With DFT-PBEsol, we obtain for zinc-blende AlP (space group F-43m) (-4.5% biaxial strain in the (001) plane) a volume of 19.5 Å³ per atom.

With r²SCAN+rVV10, we obtain for monoclinic RbTcF5 (space group C2/c) a volume of 16.1 Å³ per atom.